First-principles data

When triclinic Zr6ZnN (P-1) is calculated with DFT (r2SCAN), the occupation n_4d per Zr atom is 3.0, the band center ε_4d − EF of occupied Zr states is -1.54 eV, the occupation n_3d per Zn atom is 9.9, the band center ε_3d − EF of occupied Zn states is -7.25 eV, the occupation n_2p per N atom is 4.1 and the band center ε_2p − EF of occupied N states is -4.84 eV.
We ran DFT (r2SCAN) on cubic Cu2PdIn (F-43m) and found that its occupation n_5p per In atom is 2.5 and its band center ε_5p − EF of occupied In states is -3.58 eV.
When tetragonal Y2MgCoC (P4/mmm) is calculated with DFT (r2SCAN), the occupation n_4d per Y atom is 2.3, the band center ε_4d − EF of occupied Y states is -1.90 eV, the occupation n_3d per Co atom is 7.7, the band center ε_3d − EF of occupied Co states is -2.51 eV, the occupation n_2p per C atom is 3.4 and the band center ε_2p − EF of occupied C states is -3.40 eV.
When tetragonal TiNi12Zn3 (P4/mmm) is calculated with DFT (r2SCAN), the occupation n_3d per Ti atom is 3.0, the band center ε_3d − EF of occupied Ti states is -2.70 eV, the occupation n_3d per Ni atom is 8.9, the band center ε_3d − EF of occupied Ni states is -1.95 eV, the occupation n_3d per Zn atom is 10 and the band center ε_3d − EF of occupied Zn states is -7.24 eV.